{"compound": "orthorhombic Sr5CaGeO8", "space_group": "Immm", "method": "vdW-DF", "remark": "doubtful: it includes the strain energy of another functional's geometry", "energy of mixing from Ca6GeO8 and Sr6GeO8 in the Fm-3m structure [meV/atom]": 12.71}